First-principles data

BaAu2F8 [I-4] was studied in r2SCAN meta-GGA (remark: signs depend on the cell's orientation), where its Pockels tensor component r51 equals 0.98 pm/V, its Pockels tensor component r63 equals 0.96 pm/V, its Pockels tensor component r13 equals 0.77 pm/V and its Pockels tensor component r41 equals 0.30 pm/V.

Within r²SCAN+rVV10, NbCl5 (niobium pentachloride) [P21/c] is found to have an average volume of niobium atoms by Bader partitioning of 10.9 Å^3 and an average volume of chlorine atoms by Bader partitioning of 29.2 Å^3.

Within r2SCAN meta-GGA, AgSb5O13 [Cmcm] is found to have an incompressibility of 134 GPa.

Rb2BaP2O7 [R32] was studied in r2SCAN meta-GGA, where its calculated smallest direct band-gap energy Eg,dir equals 4.93 eV.